Calculated properties

CeCsI6K2 (No. 146) | r2SCAN+U | magnetization M: 0.10 μB per atom
MgMn2O4 (I41/amd), at 300 K | r2SCAN+U | frequency at which the normalised accumulated lattice thermal conductivity for 100 nm crystallites reaches 50%: 112 cm^-1 | frequency at which the normalised accumulated lattice thermal conductivity for 100 nm crystallites reaches 90%: 364 cm^-1